Simulation summary

formula	symmetry	method	conventional cell volume [Å³]	number of atoms in the cell
Cd₃SeTe₄Zn₂	Cm	PET-OMat-S (machine-learned potential)	642.1	20